r2SCAN+rVV10 run on Rb6KO4 in P6_3mc finished: electrons per atom (filled shells, Rb 4p) = 6.0, band centre from the Fermi level (filled shells, Rb 4p) = -10.88 eV, electrons per atom (filled shells, K 3p) = 6.0, band centre from the Fermi level (filled shells, K 3p) = -12.76 eV, electrons per atom (filled shells, O 2p) = 5.3, band centre from the Fermi level (filled shells, O 2p) = -0.64 eV
PBEsol+U run on FeRhNbO6 in P4_2nm (remark: without LO-TO splitting) finished: highest zone-center phonon = 778 cm-1
r2SCAN run on Dy3NiGaSe7 in P6_3 finished: bulk modulus = 58 GPa
r2SCAN run on Zr2RuGa8 in P4/mmm finished: wavelength (dip in reflectance) = 530 nm, reflectance (dip in reflectance) = 49 %
PBEsol run on CaSe2 in C2/m finished: density = 3.820 g/cm³, mean distance to the nearest neighbour = 2.596 Å, lattice constant a = 6.988 Å, lattice constant b = 5.056 Å, lattice constant c = 5.290 Å, β of the conventional cell = 112.9 °
r2SCAN+rVV10 run on KAg2RhCl6 in R-3 finished: electrons per atom (filled shells, K 3p) = 6.0, band centre from the valence band top (filled shells, K 3p) = -12.65 eV, electrons per atom (filled shells, Ag 4d) = 9.9, band centre from the valence band top (filled shells, Ag 4d) = -1.63 eV, electrons per atom (filled shells, Rh 4d) = 7.6, band centre from the valence band top (filled shells, Rh 4d) = -2.37 eV
r2SCAN run on La2YAg2 in P4/mbm finished: nearest neighbours (Ag–Ag) = 3.00 Å, nearest neighbours (La–Ag) = 3.17 Å, nearest neighbours (Y–Ag) = 3.39 Å
r2SCAN run on Y2Ni3IrSi4 in P-4m2 finished: elastic constant (C11) = 270 GPa, elastic constant (C12) = 77.9 GPa, elastic constant (C13) = 126 GPa, elastic constant (C33) = 250 GPa, elastic constant (C44) = 104 GPa, elastic constant (C66) = 80.3 GPa
HSE06 run on ammonium pentaborate tetrahydrate (NH4B5O6(OH)4·2H2O) in Aea2 finished: calculated band gap = 7.53 eV
r2SCAN run on amorphous Si0.41Y0.33Al0.26O1.71 (remark: a learned potential made the glass) finished: static dielectric constant = 9.749
r2SCAN with HSE06 band edges run on BaGa2Ge2O8 in P2_1/c, missing O atom, 4e site (0.01, 0.08, 0.3) (remark: further charges may be stable) finished: transition level above valence band (+2/0) = 2.32 eV, transition level below conduction band (+2/0) = 3.00 eV
r2SCAN run on Ba2LaAuO6 in Fm-3m finished: electron density of states mass = 3.6 m_e, effective density of conduction states at 300 K = 1.7e+20 per cm³, distance to the next conduction band = 0.00 eV, hole mass = 4.5 m_e, hole density of states mass = 13 m_e, effective density of valence states at 300 K = 1.2e+21 per cm³
r2SCAN+rVV10 run on La6Sb2As3Te in C2/m finished: shear modulus = 38.5 GPa, Young's modulus = 96.6 GPa, Poisson ratio = 0.25, density = 6.22 g/cm³, hydrostatic bulk modulus = 65.5 GPa, universal anisotropy index = 1.3
r2SCAN+rVV10 run on NiRu3Sb12 in R-3 finished: nearest neighbours (Ni–Sb) = 2.58 Å, nearest neighbours (Ru–Sb) = 2.60 Å
r2SCAN run on TaSe4 in P4/mcc finished: states at the Fermi level per eV per atom of its element (Ta 5d) = 0.43, states at the Fermi level per eV per atom of its element (Se 4p) = 0.17
r2SCAN+rVV10 run on Sr2SbH in P4/nmm finished: distance to the next valence band = 0.00 eV
PBEsol run on KCoO2 in P4/nmm (remark: not the ground state; doubtful: two programs disagree under PBEsol) finished: lowest optical phonon at the zone centre (negative if imaginary) = 96.92 cm⁻¹
r2SCAN+rVV10 run on GeIrS3 in P2_1/m finished: wavelength (dip in reflectance) = 440 nm, reflectance (dip in reflectance) = 35 %
r2SCAN with HSE06 band edges run on AgGaSeS in I2_12_12_1, missing S atom, growth conditions giving the lowest defect formation energy finished: formation energy with Fermi level at valence band top (charge +2) = 0.29 eV, formation energy with Fermi level at valence band top (charge +1) = 1.79 eV, formation energy with Fermi level at valence band top (charge 0) = 1.63 eV, formation energy with Fermi level at valence band top (charge -1) = 3.10 eV, formation energy with Fermi level at valence band top (charge -2) = 4.98 eV
r2SCAN with spin–orbit coupling run on ZnCrP2O7 in P-1 finished: magnetic anisotropy constant = 0.52 MJ/m³, magnetic anisotropy energy = 0.40 meV per magnetic atom, magnetic anisotropy field = 3.5 T, magnetic hardness parameter = 2.13, bound on the energy product = 29 kJ/m³, spin magnetisation = 0.38 T
PBEsol run on manganese tetraboride in Immm, (100)-plane biaxial strain: -1.2% finished: longest distance from B to its first shell of neighbours = 2.163 Å, strain normal to the (100) plane = 0.549 %
SG4 run on Ba3SnS4 in Pmm2 (remark: doubtful) finished: mean electronic relative permittivity = 6.908, long-wavelength refractive index (mean over directions) = 2.628
r2SCAN+rVV10 shifted to the HSE06 gap run on PbTe in P63/mmc finished: refractive index at long wavelengths = 4.22, electronic permittivity = 17.8, refractive index at 589 nm = 7.05, birefringence at long wavelengths = 0.502, birefringence at 589 nm = 2.115, onset of direct absorption at 1 per μm = 1.40 eV [experiment: PbTe (Fm-3m): refractive index 5.5 (at 10600 nm, 298 K); PbTe (NaCl type, Fm-3m): electronic permittivity 32.8 (300 K)]
r2SCAN+rVV10 run on In2PoSe2 in I41md finished: mean Bader basin volume (In) = 22.2 Å³, mean Bader basin volume (Po) = 54.4 Å³, mean Bader basin volume (Se) = 35.8 Å³